* trigonal Al4V2O9 in No. 165, element: V: PBEsol+U+V (U and V by linear response) maximum local magnetic moment (PBEsol+U+V) 1.54 μ_B
* gamma-lithium iron(III) oxide in No. 141, element: Fe: PBEsol+U+V (U and V by linear response) maximum local magnetic moment (PBEsol+U+V) 3.88 μ_B